ZrTiN2 (C2/m)
functional: r²SCAN
unit cell volume: 174.5 Å³
number of formula units Z: 4

cubic Cu₂AuSb (F4̄3m, #216)
functional: MACE-MPA-0 (machine-learned potential)
volume of the conventional unit cell (Z = 4): 274.2 Å³